Simulation summary

Q: What does DFT (PBE) give for La3Ni8B4C2 (Fmmm)?
A: The unit cell volume is 823.5 Å³ and the number of atoms in the cell is 68.

Task: estimate the r2SCAN+rVV10 result for Bi2MnFeO6 (Cm).
Answer: unit cell volume (20 atoms) 259.2 Å³

Q: What does DFT (r2SCAN) give for ScGa3O6 (R3)?
A: The unit cell volume (hexagonal axes) is 306.6 Å³ and the number of formula units Z is 3.

Q: What does optB86b-vdW give for InAlI₄ (I4₁/a)?
A: The unit cell volume is 969.6 Å³ and the number of atoms in the cell is 24.

Q: What does GFN1-xTB (tight binding) give for ZrSi₂N₄ (Pm)?
A: The unit cell volume (Z = 2) is 177.0 Å³ and the volume per atom is 12.64 Å³.

Task: estimate the DFT-LDA result for HfPtSi (F-43m).
Answer: volume of the conventional unit cell 215.8 Å³, number of formula units Z 4 and volume per atom 17.98 Å³

Task: estimate the DFT (r2SCAN) result for Cs₂PbGe (I-4c2).
Answer: cell volume 2836 Å³ and number of atoms in the cell 64

Q: What does DFT (PBEsol) give for Pb3MgSnS5 (I4mm)?
A: The unit cell volume is 481.4 Å³, the number of atoms in the cell is 20 and the volume per atom is 24.07 Å³.